Computed values

CdHgSe2 [R3m] by SevenNet-l3i5 (machine-learned potential) => unit cell volume (hexagonal axes) 365.2 Å³, number of formula units Z 3
MnCo7As24 [R-3] by r2SCAN => unit cell volume (hexagonal axes) 1678 Å³, number of atoms in the cell 96
Na<sub>2</sub>ReMoO<sub>6</sub> [No. 148] by PBEsol => unit cell volume (hexagonal axes, Z = 3) 343.8 Å³
InAu<sub>3</sub>O<sub>6</sub> [No. 2] by MACE-MPA-0+D3(BJ) (machine-learned potential) => unit cell volume 139.6 Å³, number of formula units Z 1
Hf2TaC3 [P-3m1] by PBE => unit cell volume 72.29 Å³, number of formula units Z 1
TiMo3CN3 [Pm-3m] by HSEsol => unit cell volume 76.93 Å³, number of formula units Z 1
YSc6InN8 [C2/m] by SevenNet-0 (machine-learned potential) => unit cell volume 387.8 Å³, number of formula units Z 2
AgGaSTe [No. 24] by AM05 => unit cell volume (16 atoms) 410.8 Å³
Na4Pd2O [C2/c] by PBEsol => unit cell volume 892.6 Å³, number of formula units Z 8
LaPdSn [No. 189] by r2SCAN+SOC => unit cell volume 216.2 Å³, number of formula units Z 3
CaCu<sub>3</sub>Si<sub>3</sub>GeO<sub>12</sub> [No. 148] by GAM => unit cell volume (hexagonal axes) 542.3 Å³, number of atoms in the cell 60
IrAsTe [Pmn21] by HSE06 => unit cell volume 121.9 Å³, number of atoms in the cell 6